K2NiCr2Se6 (C2/m) by r²SCAN -> maximum sphere-projected spin moment 2.87 μB
CsNaCoCl4 (P21/m) by r2SCAN+U+rVV10 -> maximum sphere-projected spin moment 2.56 μB
K3CeNp3S8 (R-3m) by r2SCAN+rVV10 -> maximum sphere-projected spin moment 3.48 μB
VP4O12 (C2/c) by r2SCAN+U -> maximum sphere-projected spin moment 0.82 μB
TlGeVI6 (P312) by r2SCAN+U+rVV10 -> maximum sphere-projected spin moment 2.47 μB
ScMnPd2 (P4/mmm) by r²SCAN -> maximum sphere-projected spin moment 4.07 μB
NaSr3IrO6 (R-3c) by r²SCAN -> maximum sphere-projected spin moment 0.82 μB, energy of the lowest competing magnetic order relative to the lowest altermagnetic order -5.0 meV per magnetic atom
LiTlFe2I8 (C2/m) by r2SCAN+U+rVV10 -> maximum sphere-projected spin moment 3.82 μB
Ba8Fe3N8 (C2/m) by r²SCAN -> maximum sphere-projected spin moment 2.59 μB
La3Mn2N6 (I4/mmm) by r²SCAN -> maximum sphere-projected spin moment 2.20 μB
Sr2CuUS5 (Cmc21) by r²SCAN -> maximum sphere-projected spin moment 1.24 μB, energy of the lowest competing magnetic order relative to the lowest altermagnetic order -2.2 meV per magnetic atom
Ca2MnN2 (C2/m) by r²SCAN -> maximum sphere-projected spin moment 2.07 μB
Sc6FeRh5 (Immm) by r²SCAN -> maximum sphere-projected spin moment 1.07 μB
LaZrSb (I4/mmm) by r2SCAN+rVV10 -> maximum sphere-projected spin moment 0.21 μB
olivine lithium iron(II) phosphate by r2SCAN+U -> maximum sphere-projected spin moment 3.49 μB, average spin splitting within 1 eV below the valence band maximum 0.002 eV, average spin splitting within 1 eV above the conduction band minimum 0.002 eV, energy of the lowest competing magnetic order relative to the lowest altermagnetic order 0.1 meV per magnetic atom; vs measured: ordered moment = 3.8 μB (olivine, for Fe, neutron diffraction)
NaNi4(CO3)3(OH)3·3H2O (P63) by r2SCAN+U+rVV10 -> maximum sphere-projected spin moment 1.70 μB, average spin splitting within 1 eV below the valence band maximum 0.011 eV, average spin splitting within 1 eV above the conduction band minimum 0.003 eV, energy of the lowest competing magnetic order relative to the lowest altermagnetic order 1.2 meV per magnetic atom